Simulation summary

Q: What does an optimally tuned hybrid with spin-orbit coupling give for AgBa2Li3Te4 (Pmc21)?
A: The computed band gap is 2.7 eV.

Q: What does revTPSS give for Si4Sn3Ge (P-43m)?
A: The D(E) averaged from about 0.4 eV below to about 0.4 eV above E_F is 0.034 states/eV per atom.